| crystal | symmetry | theory | result |
|---|---|---|---|
| orthorhombic Be2MgSe3 | Cmc2_1 | r²SCAN+rVV10 | unit-cell volume 473.5 Å³; number of atoms in the cell 24; volume per atom 19.73 Å³ |
| PbSnTeSe | Pmm2 | HSE06 | unit-cell volume 252.2 Å³; number of formula units Z 2 |
| monoclinic CdCu4Ge2S2Se6Zn | Cm | MACE-MPA-0+D3(BJ) (machine-learned potential) | volume of the conventional unit cell (32 atoms) 685.5 Å³; volume per atom 21.42 Å³ |
| Cu | Fm-3m | PBE+D3 | volume of the conventional unit cell 45.03 Å³; number of atoms in the cell 4 |
| MoWSb2 | P-3m1 | PBE | conventional cell volume 86.96 Å³; number of formula units Z 1; volume per atom 21.74 Å³ |
| gamma-GaSe | R3m | HSE06+D3 | unit-cell volume (hexagonal axes, 12 atoms) 284.5 Å³ |
| B2 AgSc | Pm-3m | r²SCAN+D3 | unit cell volume (Z = 1) 38.98 Å³ |
| monoclinic ClH2O2Y | P2_1/m | r²SCAN+rVV10 | unit cell volume (12 atoms) 139.7 Å³ |
| trigonal GaO3Pb | P-31m | r²SCAN | conventional cell volume 158.7 Å³; number of formula units Z 2 |
| chalcopyrite silver aluminium telluride | - | LDA | volume of the unit cell (Z = 4) 463.4 Å³; volume per atom 28.96 Å³ |
| rhombohedral GaH6Y | R-3m | LDA | volume of the unit cell (hexagonal axes, 24 atoms) 191.0 Å³ |
| tetragonal HfMn2P | I4_1/amd | PBE | cell volume V (32 atoms) 424.3 Å³ |